Computed values

DFT (r2SCAN) run on LaInPO [R-3m], at 600 K finished: 50% quantile of the κ_L-weighted phonon frequency distribution for a 100 nm grain size = 65 cm^-1, 90% quantile of the κ_L-weighted phonon frequency distribution for a 100 nm grain size = 124 cm^-1
r²SCAN+rVV10 run on Ca4Se3S [P2/c], at 300 K finished: 50% quantile of the κ_L-weighted phonon frequency distribution for a 100 nm grain size = 84 cm^-1, 90% quantile of the κ_L-weighted phonon frequency distribution for a 100 nm grain size = 145 cm^-1
r²SCAN+U run on SrNiTeO6 [P312], at 600 K finished: 50% quantile of the κ_L-weighted phonon frequency distribution for a 100 nm grain size = 90 cm^-1, 90% quantile of the κ_L-weighted phonon frequency distribution for a 100 nm grain size = 268 cm^-1
r²SCAN+rVV10 run on CuGa3As2Te2 [P-4m2], at 600 K finished: 50% quantile of the κ_L-weighted phonon frequency distribution for a 100 nm grain size = 59 cm^-1, 90% quantile of the κ_L-weighted phonon frequency distribution for a 100 nm grain size = 113 cm^-1
r²SCAN+rVV10 run on SrCaAs2 [P-62m], at 300 K finished: 50% quantile of the κ_L-weighted phonon frequency distribution for a 100 nm grain size = 62 cm^-1, 90% quantile of the κ_L-weighted phonon frequency distribution for a 100 nm grain size = 120 cm^-1
r²SCAN+rVV10 run on Ca4BiNTe [Cmcm], at 600 K finished: 50% quantile of the κ_L-weighted phonon frequency distribution for a 100 nm grain size = 48 cm^-1, 90% quantile of the κ_L-weighted phonon frequency distribution for a 100 nm grain size = 285 cm^-1
r²SCAN+U run on NaTl2CrF6 [Fm-3m], at 300 K finished: 50% quantile of the κ_L-weighted phonon frequency distribution for a 100 nm grain size = 38 cm^-1, 90% quantile of the κ_L-weighted phonon frequency distribution for a 100 nm grain size = 257 cm^-1
DFT (r2SCAN) run on RbLiHfS3 [Cmcm], at 600 K finished: 50% quantile of the κ_L-weighted phonon frequency distribution for a 100 nm grain size = 54 cm^-1, 90% quantile of the κ_L-weighted phonon frequency distribution for a 100 nm grain size = 189 cm^-1
DFT (r2SCAN) run on Pt3CrO8 [P6_3mc], at 600 K finished: 50% quantile of the κ_L-weighted phonon frequency distribution for a 100 nm grain size = 88 cm^-1, 90% quantile of the κ_L-weighted phonon frequency distribution for a 100 nm grain size = 200 cm^-1
DFT (r2SCAN) run on SmNbO4 [C2/c], at 600 K finished: 50% quantile of the κ_L-weighted phonon frequency distribution for a 100 nm grain size = 84 cm^-1, 90% quantile of the κ_L-weighted phonon frequency distribution for a 100 nm grain size = 414 cm^-1
DFT (r2SCAN) run on Rb3Ta(O2)4 [I-42m], at 300 K finished: 50% quantile of the κ_L-weighted phonon frequency distribution for a 100 nm grain size = 40 cm^-1
DFT (r2SCAN) run on CdZn4Se5 [I-4m2], at 300 K finished: 50% quantile of the κ_L-weighted phonon frequency distribution for a 100 nm grain size = 61 cm^-1, 90% quantile of the κ_L-weighted phonon frequency distribution for a 100 nm grain size = 117 cm^-1
DFT (r2SCAN) run on M-type TbTaO4, at 600 K finished: 50% quantile of the κ_L-weighted phonon frequency distribution for a 100 nm grain size = 84 cm^-1, 90% quantile of the κ_L-weighted phonon frequency distribution for a 100 nm grain size = 412 cm^-1
r²SCAN+rVV10 run on AlBS3 [Cmc2_1], at 300 K finished: 50% quantile of the κ_L-weighted phonon frequency distribution for a 100 nm grain size = 119 cm^-1, 90% quantile of the κ_L-weighted phonon frequency distribution for a 100 nm grain size = 258 cm^-1
r²SCAN+U run on GeVO4 [Cmmm], at 600 K finished: 50% quantile of the κ_L-weighted phonon frequency distribution for a 100 nm grain size = 179 cm^-1, 90% quantile of the κ_L-weighted phonon frequency distribution for a 100 nm grain size = 380 cm^-1
DFT (r2SCAN) run on Mg4GeSi [P4/mmm], at 600 K finished: 50% quantile of the κ_L-weighted phonon frequency distribution for a 100 nm grain size = 110 cm^-1, 90% quantile of the κ_L-weighted phonon frequency distribution for a 100 nm grain size = 228 cm^-1
DFT (r2SCAN) run on Ba2(C3O3N3)(OCN) [P-1], at 300 K finished: 50% quantile of the κ_L-weighted phonon frequency distribution for a 100 nm grain size = 42 cm^-1
r²SCAN+rVV10 run on SiNF [Pmn2_1], at 600 K finished: 50% quantile of the κ_L-weighted phonon frequency distribution for a 100 nm grain size = 365 cm^-1, 90% quantile of the κ_L-weighted phonon frequency distribution for a 100 nm grain size = 642 cm^-1
r²SCAN+rVV10 run on Bi3Se4Br [C2/m], at 300 K finished: 50% quantile of the κ_L-weighted phonon frequency distribution for a 100 nm grain size = 30 cm^-1, 90% quantile of the κ_L-weighted phonon frequency distribution for a 100 nm grain size = 83 cm^-1
DFT (r2SCAN) run on TeO3 [Pnma], at 600 K finished: 50% quantile of the κ_L-weighted phonon frequency distribution for a 100 nm grain size = 121 cm^-1, 90% quantile of the κ_L-weighted phonon frequency distribution for a 100 nm grain size = 215 cm^-1
r²SCAN+U run on NiTiF6 [R-3], at 300 K finished: 50% quantile of the κ_L-weighted phonon frequency distribution for a 100 nm grain size = 84 cm^-1, 90% quantile of the κ_L-weighted phonon frequency distribution for a 100 nm grain size = 261 cm^-1
DFT (r2SCAN) run on NaYO2 [C2/c], at 600 K finished: 50% quantile of the κ_L-weighted phonon frequency distribution for a 100 nm grain size = 79 cm^-1, 90% quantile of the κ_L-weighted phonon frequency distribution for a 100 nm grain size = 263 cm^-1
DFT (r2SCAN) run on Gd2TiO5 [P21/c], at 300 K finished: 50% quantile of the κ_L-weighted phonon frequency distribution for a 100 nm grain size = 56 cm^-1, 90% quantile of the κ_L-weighted phonon frequency distribution for a 100 nm grain size = 257 cm^-1
DFT (r2SCAN) run on BaMgF4 [Cmc2_1], at 300 K finished: 50% quantile of the κ_L-weighted phonon frequency distribution for a 100 nm grain size = 56 cm^-1, 90% quantile of the κ_L-weighted phonon frequency distribution for a 100 nm grain size = 309 cm^-1